Calculated properties

the lithium yttrium protactinium selenide Li₄Y₃PaSe₈ (space group R3̄m, No. 166) was studied in r2SCAN, where its N(E_F) with SOC equals 0.39 per eV per atom.
Within HSE06, the chromium vanadium oxide CrVO₃ (space group R3̄, No. 148) is found to have a calculated direct band gap of 2.78 eV.
Within r2SCAN, the Hf-Rh-Au compound HfRhAu₂ (space group Cmcm, No. 63) is found to have a V_zz at the Hf nucleus of -11.1 ×10²¹ V/m², an electric field gradient asymmetry η at the hafnium nucleus of 0.24, a magnitude of the Hf quadrupole coupling constant of 902 MHz, a highest nuclear quadrupole resonance frequency of hafnium of 192 MHz, a V_zz at the Rh nucleus of 7.09 ×10²¹ V/m² and an electric field gradient asymmetry η at the rhodium nucleus of 0.54.
Fe5PtPd3Ni (space group P4mm) was studied in PBEsol, where its C13 equals 157.6 GPa, its C33 equals 303.9 GPa, its C44 equals 123.3 GPa, its largest atomic spin magnetic moment equals 2.927 Bohr magnetons, its Poisson's ratio (Voigt–Reuss–Hill average) equals 0.296 and its isotropic aggregate V_P equals 5.511 km s⁻¹.